Simulation summary

- rhombohedral AlPd₂Li₂ (R-3m): r²SCAN unit-cell volume (hexagonal axes, Z = 3) 207.8 Å³, volume per atom 13.85 Å³
- WPtPd (Imm2): EAM (force field) conventional cell volume (6 atoms) 96.41 Å³
- RuB2 (Pmmn): r²SCAN+rVV10 cell volume V (6 atoms) 53.52 Å³, volume per atom 8.920 Å³
- trigonal ScGe₂SbS₅ (P3m1): rev-vdW-DF2 volume of the unit cell 192.2 Å³, number of atoms in the cell 9
- tetragonal Pa₃LuN₄ (P4/nmm): r²SCAN cell volume V (32 atoms) 470.7 Å³
- triclinic WCrO₄F₂ (P1): r²SCAN+U conventional cell volume 98.56 Å³, number of atoms in the cell 8, volume per atom 12.32 Å³
- TlVCl3 (Pnma): r²SCAN+rVV10 unit-cell volume 481.8 Å³, number of atoms in the cell 20, volume per atom 24.09 Å³
- orthorhombic Zn₂VHf (Pmn2₁): r²SCAN unit cell volume (48 atoms) 758.4 Å³
- monoclinic Gd₂O₆S (C2/c): r²SCAN unit cell volume 439.9 Å³, number of atoms in the cell 36, volume per atom 12.22 Å³
- orthorhombic Pd₂Lu₂Si (Immm): r²SCAN cell volume (10 atoms) 190.7 Å³
- rhombohedral AlF₃: revPBE cell volume V (hexagonal axes) 288.6 Å³, number of formula units Z 6
- rhombohedral Al₁₀CoMo (R-3): GGA-PBEsol cell volume V (hexagonal axes) 533.5 Å³, number of atoms in the cell 36
- triclinic Ti₈Li₅O₁₆ (P1): r²SCAN+rVV10 volume of the conventional unit cell 276.7 Å³, number of formula units Z 1, volume per atom 9.540 Å³
- orthorhombic Cd₄Zn₂SeTe₅ (Pmm2): GGA-PBEsol unit-cell volume (12 atoms) 372.3 Å³, volume per atom 31.03 Å³
- CsRbSbF5 (Amm2): PET-MAD-S 1.6 (machine-learned potential) volume of the unit cell (32 atoms) 643.9 Å³
- cubic Ni₃Mo (Pm-3n): PET-OMat-S (machine-learned potential) conventional cell volume 96.62 Å³, number of atoms in the cell 8
- monoclinic Zn₄TeSSe₂ (Cm): GGA-PBEsol cell volume V 729.0 Å³, number of formula units Z 4
- hexagonal Ni₃SbSn₂ (P6/mmm): DFT-LDA conventional cell volume (6 atoms) 98.44 Å³
- V5Pt (Cmmm): GGA-PBEsol volume of the unit cell 158.3 Å³, number of formula units Z 2, volume per atom 13.19 Å³
- orthorhombic AlLa₃Te₆ (Cmc2₁): HSE06+D3 unit cell volume (Z = 4) 1352 Å³
- orthorhombic AgPd₂V (Fmmm): PET-OMat-S (machine-learned potential) cell volume (16 atoms) 245.8 Å³
- trigonal Pd₂LaSrAs₂ (P-3m1): SevenNet-0 (machine-learned potential) unit-cell volume (Z = 1) 140.4 Å³
- orthorhombic AlAgTeSe (I2₁2₁2₁): GGA-PBEsol conventional cell volume (Z = 4) 430.0 Å³
- rhombohedral AlTi₂C (R-3m): HSE unit cell volume (hexagonal axes, 12 atoms) 165.2 Å³